Simulation summary

At the r2SCAN meta-GGA level, Ga6AlP6As (#160) shows a unit cell volume (hexagonal axes) of 865.7 Å³, a number of formula units Z of 3 and a volume per atom of 20.61 Å³.
At the MACE-MPA-0 (machine-learned potential) level, LuPb2TaO6 (R3) shows a unit cell volume (hexagonal axes, Z = 3) of 466.8 Å³.
According to r2SCAN meta-GGA, La2NiOsI (#187) has a conventional cell volume (Z = 1) of 136.5 Å³.
According to CAM-B3LYP+SOC, SrMgCr2O8 (#119) has a cell volume of 324.3 Å³, a number of formula units Z of 2 and a volume per atom of 13.51 Å³.
At the r2SCANh level, CsBa31Ti7PN32 (#1) shows a volume of the conventional unit cell of 1516 Å³ and a number of formula units Z of 1.
According to DFT (PBEsol), Mg7ZnS8 (#65) has a unit cell volume (32 atoms) of 549.6 Å³ and a volume per atom of 17.18 Å³.
At the r2SCAN+D3(BJ) level, Cd2Al2S2Se3 (#164) shows a cell volume (Z = 1) of 207.7 Å³ and a volume per atom of 23.07 Å³.
At the r2SCAN meta-GGA level, K2AgIn3Se6 (#15) shows a volume of the conventional unit cell (Z = 8) of 2944 Å³.
According to r2SCAN meta-GGA, KLaTiO4 (#129) has a cell volume V (Z = 2) of 198.7 Å³ and a volume per atom of 14.19 Å³.
According to PET-OMAD-S (machine-learned potential), NaLaAl2As2 (#6) has a volume of the unit cell of 143.1 Å³, a number of formula units Z of 1 and a volume per atom of 23.85 Å³.
At the r2SCAN meta-GGA level, VCo2B4 (#71) shows a cell volume (14 atoms) of 107.4 Å³ and a volume per atom of 7.670 Å³.
According to MACE-MPA-0 (machine-learned potential), AlGaB2N4 (#111) has a cell volume V (8 atoms) of 66.69 Å³.
At the DFT (PBEsol) level, CoAgCu (#156) shows a unit cell volume of 38.90 Å³, a number of formula units Z of 1 and a volume per atom of 12.97 Å³.
According to r2SCAN+D3(BJ)-ATM, Ca6In2O (#225) has a unit cell volume of 969.4 Å³, a number of formula units Z of 4 and a volume per atom of 26.93 Å³.
At the r2SCAN meta-GGA level, Ca3LaSn2 (P-3m1) shows a volume of the conventional unit cell of 185.5 Å³ and a number of atoms in the cell of 6.
At the PET-OMat-S+D3(BJ) (machine-learned potential) level, Ga4TeSe2S (#10) shows a unit cell volume (16 atoms) of 402.8 Å³.
According to DFT (PBEsol), PbSiGe2 (#25) has a cell volume V of 104.0 Å³ and a number of formula units Z of 1.
According to r2SCAN meta-GGA, Ir2InO6 (#162) has a unit cell volume of 104.9 Å³ and a number of atoms in the cell of 9.
At the DFT (PBEsol) level, Pb3SSe2 (#12) shows a unit cell volume of 659.6 Å³ and a number of formula units Z of 4.
According to r2SCAN meta-GGA, KSc29Zr6As28Te14 (#147) has a cell volume V of 1993 Å³ and a number of atoms in the cell of 78.
At the TPSS level, NaCl-type YBi shows a unit cell volume of 250.9 Å³ and a number of atoms in the cell of 8.
At the PET-OMat-S (machine-learned potential) level, In6Se7 (#11) shows a unit cell volume of 707.3 Å³, a number of atoms in the cell of 26 and a volume per atom of 27.20 Å³.
According to r2SCAN+rVV10, HgSbP (#156) has a cell volume V of 71.82 Å³ and a number of formula units Z of 1.
According to DFT-LDA, Hf2NiGa (#123) has a unit cell volume of 63.82 Å³, a number of formula units Z of 1 and a volume per atom of 15.96 Å³.
According to r2SCAN meta-GGA, Ba4Zr3TiO12 (#123) has a conventional cell volume of 287.4 Å³ and a number of formula units Z of 1.
At the r2SCAN meta-GGA level, CsCeF5 (P21/c) shows a unit cell volume of 969.4 Å³ and a number of formula units Z of 8.
At the DFT (PBEsol) level, KRbGeAs2 (#46) shows a cell volume V of 632.3 Å³ and a number of atoms in the cell of 20.
At the r2SCAN+rVV10 level, Ag8Cd3Sn4VSe12S4 (#8) shows a conventional cell volume (64 atoms) of 1685 Å³ and a volume per atom of 26.33 Å³.
At the r2SCAN meta-GGA level, La2Ta3O8S2 (Pnnm) shows a unit-cell volume of 896.4 Å³, a number of atoms in the cell of 60 and a volume per atom of 14.94 Å³.
According to PET-OMAD-S (machine-learned potential), NbReP2 (#25) has a unit cell volume (Z = 1) of 57.98 Å³.
According to r2SCAN+rVV10, NaBi3S5 (P-1) has a conventional cell volume of 468.5 Å³ and a number of atoms in the cell of 18.
According to r2SCAN meta-GGA, Ag5(HF2)2F8 (#12) has a unit cell volume (Z = 2) of 491.7 Å³ and a volume per atom of 12.94 Å³.